Computed values

Compound  Symmetry  Method  Remark  Result  measured
B2O6Pb2Sr  P-3  r2SCAN+rVV10  -  energy above hull 38 meV/atom; cohesive energy 5.76 eV/atom; density 5.55 g/cm³; formation energy with spin-orbit coupling -2.275 eV/atom  -
BaSe  Pm-3m  r2SCAN+rVV10  -  energy above hull 154 meV/atom; cohesive energy 4.70 eV/atom; density 5.82 g/cm³  BaSe (Fm-3m): cohesive energy 800 kJ/mol (heats of formation); BaSe (cubic, Fm-3m): density 5.02 g/cm³ (298 K)
C4H12Br4PtS2  P21/c  r2SCAN+rVV10  -  energy above hull 0.0 meV/atom; cohesive energy 3.63 eV/atom; density 3.41 g/cm³; formation energy with spin-orbit coupling -0.273 eV/atom  -
B2F8Ni  C2/c  r2SCAN+U+rVV10  -  energy above hull 18 meV/atom; density 3.03 g/cm³  -
In2Te5(II)  C2/c  r2SCAN+rVV10  -  energy above hull 0.0 meV/atom; cohesive energy 2.85 eV/atom; density 5.89 g/cm³; formation energy with spin-orbit coupling -0.302 eV/atom  In2Te5 (phase not stated): formation enthalpy -191.7 kJ/mol, or -0.2838 eV/atom
O4VW  Pna21  r2SCAN+U  -  energy above hull 48 meV/atom; density 7.77 g/cm³  -
Al7Bi4FeO18  P2  r2SCAN+U  -  energy above hull 7 meV/atom; density 6.22 g/cm³; formation energy with spin-orbit coupling -2.540 eV/atom  -
BrCl8Pu2  P-1  r2SCAN+rVV10  -  energy above hull 157 meV/atom; cohesive energy 3.56 eV/atom; density 4.46 g/cm³; formation energy with spin-orbit coupling -1.801 eV/atom  -
K2Mo2NiO8  Cmce  r2SCAN+U  -  energy above hull 4 meV/atom; density 3.46 g/cm³  -
CaFeLa2O6  C2/m  r2SCAN+U  -  energy above hull 71 meV/atom; density 5.83 g/cm³  -
Br12Nd7Ni  R-3  r2SCAN+rVV10  4f levels left out  energy above hull 8 meV/atom; density 5.14 g/cm³; net moment without 4f moments 0.00 μB per formula unit  -
K2PdS2  Immm  r2SCAN meta-GGA  -  energy above hull 0.0 meV/atom; cohesive energy 3.42 eV/atom; density 3.42 g/cm³  -
AgBiSSe  P63mc  r2SCAN+rVV10  -  energy above hull 24 meV/atom; cohesive energy 3.18 eV/atom; density 6.89 g/cm³; formation energy with spin-orbit coupling -0.231 eV/atom  -
O6RbRuU  Imma  r2SCAN meta-GGA  -  energy above hull 25 meV/atom; cohesive energy 5.53 eV/atom; density 5.82 g/cm³; formation energy with spin-orbit coupling -2.279 eV/atom  -
F8Hg2Zn  P-1  r2SCAN+rVV10  -  energy above hull 35 meV/atom; cohesive energy 2.57 eV/atom; density 7.10 g/cm³; formation energy with spin-orbit coupling -1.642 eV/atom  -
Ba4NpS6  R-3c  r2SCAN+rVV10  -  energy above hull 0.0 meV/atom; cohesive energy 5.26 eV/atom; density 5.00 g/cm³; formation energy with spin-orbit coupling -2.325 eV/atom  -
Cs4MnS4  P42/nmc  r2SCAN+rVV10  -  energy above hull 56 meV/atom; cohesive energy 3.32 eV/atom; density 3.73 g/cm³  -
BCsNa2O3  Pmmn  r2SCAN meta-GGA  -  energy above hull 0.0 meV/atom; cohesive energy 4.63 eV/atom; density 3.93 g/cm³  -
Cl8FeK6  Immm  r2SCAN+U+rVV10  -  energy above hull 27 meV/atom; density 2.06 g/cm³  -
Y-211 (BaCuO5Y2)  -  r2SCAN meta-GGA  -  energy above hull 0.0 meV/atom; cohesive energy 6.14 eV/atom; density 6.19 g/cm³  density 6.197 g/cm³ (orthorhombic)
enargite-type Cu3PS4  -  r2SCAN meta-GGA  -  energy above hull 0.0 meV/atom; cohesive energy 3.73 eV/atom; density 4.24 g/cm³  -
Bi2CoFeO6  P4mm  r2SCAN+U  -  energy above hull 34 meV/atom; density 7.91 g/cm³; formation energy with spin-orbit coupling -1.297 eV/atom  -
Ba2SrBi2  Cmc21  r2SCAN+rVV10  -  energy above hull 34 meV/atom; cohesive energy 3.42 eV/atom; density 5.73 g/cm³; formation energy with spin-orbit coupling -1.106 eV/atom  -
O9P2Sn4  P21/c  r2SCAN meta-GGA  -  energy above hull 2 meV/atom; cohesive energy 4.94 eV/atom; density 4.63 g/cm³; formation energy with spin-orbit coupling -1.905 eV/atom  -
HgCo(SCN)4  I-4  r2SCAN meta-GGA  -  energy above hull 293 meV/atom; cohesive energy 4.60 eV/atom; density 2.89 g/cm³; formation energy with spin-orbit coupling 0.155 eV/atom  -
CsLiP2Si  C2/m  r2SCAN+rVV10  -  energy above hull 52 meV/atom; cohesive energy 3.44 eV/atom; density 3.15 g/cm³  -
Cl7Ga3Zr  Cm  r2SCAN+rVV10  -  energy above hull 86 meV/atom; cohesive energy 3.62 eV/atom; density 3.08 g/cm³  -
Tl2SmErS4  P2/m  r2SCAN+rVV10  4f levels left out  energy above hull 4 meV/atom; density 6.82 g/cm³; formation energy with spin-orbit coupling -1.684 eV/atom  -
PuTe6Tl3Y2  C2/m  r2SCAN+rVV10  -  energy above hull 0.0 meV/atom; cohesive energy 4.05 eV/atom; density 7.21 g/cm³; formation energy with spin-orbit coupling -1.132 eV/atom  -
Br8Ge3K2  C2/m  r2SCAN+rVV10  -  energy above hull 41 meV/atom; cohesive energy 2.97 eV/atom; density 3.60 g/cm³  -
AlIrZnZr  F-43m  r2SCAN meta-GGA  -  energy above hull 75 meV/atom; cohesive energy 5.20 eV/atom; density 9.80 g/cm³; formation energy with spin-orbit coupling -0.723 eV/atom  -
HINa2O  P21/m  r2SCAN meta-GGA  -  energy above hull 11 meV/atom; cohesive energy 3.16 eV/atom; density 3.27 g/cm³; formation energy with spin-orbit coupling -1.440 eV/atom  -